RuPd₂NiGe₂ (P4₂/nmc, no. 137) by LDA (remark: doubtful: it includes the strain energy of another functional's geometry) => formation enthalpy -0.31 eV per atom
GdMgNi₄ (F4̄3m, no. 216) by r2SCAN => net magnetization 1.06 Bohr magnetons per atom
IrCo₆Pt (P6̄m2, no. 187) by r²SCAN+rVV10 => electronic DOS in a window of about ±0.2 eV centered on the Fermi energy 0.748 states/eV per atom, spin polarisation in the vicinity of the Fermi level -56.44 %, largest on-site spin moment 2.009 μB, element-resolved orbital moment for the most magnetic element 0.068 μB
Au5VO4 (P-1) by r²SCAN+U => formation enthalpy -0.82 eV per atom
Hf3PbO8 (I-42m) by HISS+SOC => computed VBM–CBM gap 4.29 eV
MnInF₆ (P1̄, no. 2) by HSE06 => max abs(m) in Mn atomic spheres 3.31 μB
Ti₁₂SnSb₃ (Pmmm, no. 47), 121Sb Mössbauer resonance by r2SCAN => mean IS (vs. InSb) 2.92 mm/s
MgI₂/WSeS van der Waals heterostructure by r²SCAN+rVV10 with HSE06 band edges => electron barrier from WSeS into MgI₂ 1.48 eV
pyrite-type palladium diantimonide by HSE06 + spin-orbit coupling => Seebeck coefficient at zero doping and 300 K with 1/τ(E) ∝ DOS(E) 7 μV/K, Seebeck coefficient at zero doping and 600 K with 1/τ(E) ∝ DOS(E) 11 μV/K, Seebeck coefficient at zero doping and 900 K with 1/τ(E) ∝ DOS(E) 11 μV/K
Cs₂Np₂(PO₄)F₇ (P2₁/c, no. 14) by r²SCAN+U => net magnetization 0.38 Bohr magnetons per atom
orthorhombic Bi2Se3 (Pnma), (101) surface, ending in Se over Se, from the bulk band edges by HSE06 => E_vac − E_VBM 6.15 eV
Y₂Si₂B (Amm2, no. 38) by r2SCAN => density 4.59 g/cm3, signed distance to the hull of all other phases (positive above) 72 meV per atom, cohesive energy 5.49 eV per atom, DOS at the Fermi level 0.35 per eV per atom
tetragonal WSi₂ (001) deposited on cubic Ir (111) by r²SCAN+rVV10 => work of separation W_sep 4.88 J m⁻², d_min (film–substrate) 2.30 angstrom, Φ(WSi₂) − Φ(Ir) -1.05 eV
FeSeS (Pmn2₁, no. 31) by r2SCAN => elastic modulus c11 272 GPa, elastic modulus c12 40.4 GPa, elastic modulus c13 89.8 GPa, elastic modulus c22 351 GPa, elastic modulus c23 41.0 GPa, elastic modulus c33 279 GPa
Ba₆Au₅Bi (Immm, no. 71) by r2SCAN => energy width ΔE of the hyperbolic window 0.00 eV, average interband contribution to Im(ε) in the 800–2500 nm range 19
Cu₂HgTiSSe₃ (Cm, no. 8) by SevenNet-l3i5+D3(BJ) (machine-learned potential) => atomic volume 22.3 Å³ per atom
ErTiGe (P4/nmm) by r2SCAN => 4p orbital population per Ge atom (occupied states) 3.3, EF-referenced center of mass of the occupied Ge 4p partial DOS -2.50 eV
AuSb (R3̄m, no. 166) by rev-vdW-DF2 => electronic DOS in a window of about ±0.2 eV centered on the Fermi energy 0.479 states/eV per atom, mean Fermi speed 9.252 10⁵ m/s
vanadium monoboride (Pnma, no. 62) by r2SCAN => density 5.70 g/cm3, signed distance to the hull of all other phases (positive above) 9 meV per atom, cohesive energy 6.34 eV per atom, DOS at the Fermi level 0.24 per eV per atom [measured: VB (Cmcm): density = 5.6 g/cm³ (specific gravity)]
carbon diselenide (P4₂/mnm, no. 136) by MS2 => computed VBM–CBM gap 2.62 eV
Ge5S2Se2Te (C2/m) by PET-OMat-S (machine-learned potential) => formation enthalpy -0.15 eV per atom
BaSrSn (Pnma), (101) surface by r2SCAN => surface energy σ 0.56 J m⁻²
MnV2O6 (C2/c), at 300 K by r²SCAN+U => phonon frequency at which cumulative κ_lat reaches 50% of the total 63 cm^-1, phonon frequency at which cumulative κ_lat reaches 90% of the total 520 cm^-1
Ho₂Te₅O₁₃ (P1̄, no. 2) by r²SCAN+rVV10 => layer thickness between outermost atomic planes 10.75 angstrom, interlayer d-spacing of the bulk 10.44 angstrom, shortest interatomic distance between layers 2.72 angstrom
BaAl2O(BO3)2 (R32) by r2SCAN => largest thickness-shear coupling k² 2.8 %, maximum e31,f of a clamped film 0.42 C/m2, highest piezoelectric harvester figure of merit 3.2 GPa
W2RhPt (P4/mmm) by r2SCAN => formation enthalpy -0.20 eV per atom
matlockite-type SrClF (P4/nmm), F on Cl's site by r²SCAN with HSE06 band edges => number of unpaired spins in charge state 0 0.00, number of unpaired spins in charge state -1 1
Sr₂SnS₃ (C2/c, no. 15) by r²SCAN+rVV10 shifted to the HSE06 gap => refractive index at 589 nm nearly parallel to a* 2.68, refractive index n for 589 nm light polarised at 6° to the c axis 2.68, refractive index nb at 589 nm 3.08
Ni₄AlGe₃ (Cm, no. 8) by r2SCAN => average Bader charge of Ni -0.54 e, average Bader charge of Al 1.87 e, average Bader charge of Ge 0.10 e
zinc iodide (P3̄m1, no. 164), on the lattice of ZnAt2 by PET-MAD-S 1.6+D3(BJ) (machine-learned potential) => lowest ω_opt(Γ) (< 0 if imaginary) 53.25 cm^-1
BaSrRuNbO₆ (F4̄3m, no. 216), 1 + 1 superlattice by r2SCAN => density 6.584 g/cm3, mean nearest-neighbour (NN) spacing 2.163 angstrom, lattice parameter along the a axis 8.039 angstrom, average distance from Sr to its 12 nearest neighbors 2.842 angstrom, average distance from Ba to its 12 nearest neighbors 2.842 angstrom
InBr₂Cl (Cm, no. 8) by r²SCAN + spin-orbit coupling => r²SCAN energy gap with spin-orbit interaction 3.16 eV